First-principles data

| Formula | Space group | Theory | Result |
|---|---|---|---|
| C17H9Cl2NO3Pb | P-1 | r²SCAN with spin–orbit coupling | valence-band spin splitting Δv 0.00 meV; valence-band spin-splitting coefficient α 0.00 eV Å; magnitude of the conduction-band spin splitting 0.00 meV; conduction-band spin-splitting constant α 0.00 eV Å |
| LiSSeTa | P6₃mc | r²SCAN with spin–orbit coupling | valence-band spin splitting Δv 0.00 meV; magnitude of the conduction-band spin splitting 44 meV |
| CaCl₃Cs₂F | Immm | r²SCAN with spin–orbit coupling | valence-band spin splitting Δv 0.00 meV; valence-band spin-splitting coefficient α 0.00 eV Å; magnitude of the conduction-band spin splitting 0.00 meV; conduction-band spin-splitting constant α 0.00 eV Å |
| C₂H₄Li₂N₂O₆S | P2₁/c | r²SCAN with spin–orbit coupling | valence-band spin splitting Δv 0.00 meV; valence-band spin-splitting coefficient α 0.00 eV Å; magnitude of the conduction-band spin splitting 0.00 meV; conduction-band spin-splitting constant α 0.00 eV Å |
| KBiMgI6 | P312 | r²SCAN with spin–orbit coupling | valence-band spin splitting Δv 140 meV; magnitude of the conduction-band spin splitting 290 meV |
| GaNa₃P₂ | Ibam | r²SCAN with spin–orbit coupling | valence-band spin splitting Δv 0.00 meV; valence-band spin-splitting coefficient α 0.00 eV Å; magnitude of the conduction-band spin splitting 0.00 meV; conduction-band spin-splitting constant α 0.00 eV Å |
| MgNbO₆Ta | P3̄1c | r²SCAN with spin–orbit coupling | valence-band spin splitting Δv 0.00 meV; valence-band spin-splitting coefficient α 0.00 eV Å; magnitude of the conduction-band spin splitting 0.00 meV; conduction-band spin-splitting constant α 0.00 eV Å |
| AsCdO₆Sb | P3̄1c | r²SCAN with spin–orbit coupling | valence-band spin splitting Δv 0.00 meV; valence-band spin-splitting coefficient α 0.00 eV Å; magnitude of the conduction-band spin splitting 0.00 meV; conduction-band spin-splitting constant α 0.00 eV Å |
| Li₅SSb | P4/mmm | r²SCAN with spin–orbit coupling | valence-band spin splitting Δv 0.00 meV; valence-band spin-splitting coefficient α 0.00 eV Å; magnitude of the conduction-band spin splitting 0.00 meV; conduction-band spin-splitting constant α 0.00 eV Å |
| Th3P4-type As₄Th₃ | - | r²SCAN with spin–orbit coupling | valence-band spin splitting Δv 0.00 meV; magnitude of the conduction-band spin splitting 4 meV |
| CuGaS₄Sn | I4̄ | r²SCAN with spin–orbit coupling | valence-band spin splitting Δv 0.00 meV; valence-band spin-splitting coefficient α 0.07 eV Å; magnitude of the conduction-band spin splitting 0.00 meV; conduction-band spin-splitting constant α 0.07 eV Å |
| SrPdO3 | Cmcm | r²SCAN with spin–orbit coupling | valence-band spin splitting Δv 0.00 meV; valence-band spin-splitting coefficient α 0.00 eV Å; magnitude of the conduction-band spin splitting 0.00 meV; conduction-band spin-splitting constant α 0.00 eV Å |
| GaN₃Sr₃ | R3m | r²SCAN with spin–orbit coupling | valence-band spin splitting Δv 15 meV; magnitude of the conduction-band spin splitting 0.00 meV |
| Tl2TeI6 | P21/c | r²SCAN with spin–orbit coupling | valence-band spin splitting Δv 0.00 meV; valence-band spin-splitting coefficient α 0.00 eV Å; magnitude of the conduction-band spin splitting 0.00 meV; conduction-band spin-splitting constant α 0.00 eV Å |
| I₃Pt | C2/c | r²SCAN with spin–orbit coupling | valence-band spin splitting Δv 0.00 meV; valence-band spin-splitting coefficient α 0.00 eV Å; magnitude of the conduction-band spin splitting 0.00 meV; conduction-band spin-splitting constant α 0.00 eV Å |
| BiCaO₃ | R3 | r²SCAN with spin–orbit coupling | valence-band spin splitting Δv 25 meV; magnitude of the conduction-band spin splitting 62 meV; conduction-band spin-splitting constant α 0.19 eV Å |
| As4Se2S3 | C2/c | r²SCAN with spin–orbit coupling | valence-band spin splitting Δv 0.00 meV; valence-band spin-splitting coefficient α 0.00 eV Å; magnitude of the conduction-band spin splitting 0.00 meV; conduction-band spin-splitting constant α 0.00 eV Å |
| As₃LiO₁₂Zr₂ | R3̄c | r²SCAN with spin–orbit coupling | valence-band spin splitting Δv 0.00 meV; valence-band spin-splitting coefficient α 0.00 eV Å; magnitude of the conduction-band spin splitting 0.00 meV; conduction-band spin-splitting constant α 0.00 eV Å |
| Br₂ClPZn₃ | Pm | r²SCAN with spin–orbit coupling | valence-band spin splitting Δv 0.00 meV; magnitude of the conduction-band spin splitting 0.00 meV; conduction-band spin-splitting constant α 0.08 eV Å |
| GeKRbSSe₂ | C2/m | r²SCAN with spin–orbit coupling | valence-band spin splitting Δv 0.00 meV; valence-band spin-splitting coefficient α 0.00 eV Å; magnitude of the conduction-band spin splitting 0.00 meV; conduction-band spin-splitting constant α 0.00 eV Å |
| C₃H₃O₃N₃ | C2/c | r²SCAN with spin–orbit coupling | valence-band spin splitting Δv 0.00 meV; valence-band spin-splitting coefficient α 0.00 eV Å; magnitude of the conduction-band spin splitting 0.00 meV; conduction-band spin-splitting constant α 0.00 eV Å |
| ordered In₀.₅Ga₁.₅O₃ | Cm | r²SCAN with spin–orbit coupling | valence-band spin splitting Δv 0.00 meV; magnitude of the conduction-band spin splitting 0.00 meV |
| Ag₆As₂O₁₃V₂ | C2/c | r²SCAN with spin–orbit coupling | valence-band spin splitting Δv 0.00 meV; valence-band spin-splitting coefficient α 0.00 eV Å; magnitude of the conduction-band spin splitting 0.00 meV; conduction-band spin-splitting constant α 0.00 eV Å |
| Ca₂O₄Pt | Cmmm | r²SCAN with spin–orbit coupling | valence-band spin splitting Δv 0.00 meV; valence-band spin-splitting coefficient α 0.00 eV Å; magnitude of the conduction-band spin splitting 0.00 meV; conduction-band spin-splitting constant α 0.00 eV Å |